HSE06 with spin-orbit coupling predicts that cinnabar (HgS) (P3$_{2}$21, no. 154) has a fraction of the CBM spin texture along a single axis (HSE06) of 64 %, a conduction-band-edge spin splitting calculated with HSE06 of 2 meV, an E$_{g}$ (HSE06+SOC) of 2.13 eV, a valence-band-edge spin splitting calculated with HSE06 of 54 meV, an α$_{R}$ (CBM, HSE06) of 0.17 eV Å and an overall weight of one spin axis in the CB-edge spin texture with the HSE06 hybrid functional of 64 %. As measured, it has a band gap of 2.0 eV (α (cinnabar, hexagonal)).
HSE06 with spin-orbit coupling gives Rb3NaPb4O6 (R3) a fraction of the CBM spin texture along a single axis (HSE06) of 58 %, a conduction-band-edge spin splitting calculated with HSE06 of 76 meV, an E$_{g}$ (HSE06+SOC) of 1.87 eV, a valence-band-edge spin splitting calculated with HSE06 of 0.000 meV, an α$_{R}$ (CBM, HSE06) of 0.90 eV Å and a Rashba spin-orbit coupling parameter at the top of the valence band in HSE06 of 0.02 eV Å.